First-principles data

PBEsol gives TiAu2In (Fm-3m) a lowest optical-branch frequency at the BZ center (negative for an imaginary mode) of 84.07 cm^-1, a mean coefficient of linear thermal expansion at T = 300 K of 14.74 ppm/°C, a Grüneisen γ(300 K) of 2.752, a heat capacity at constant pressure (300 K) of 102.24 J/(mol K) and a S(298.15 K) of 188.84 J/(mol K).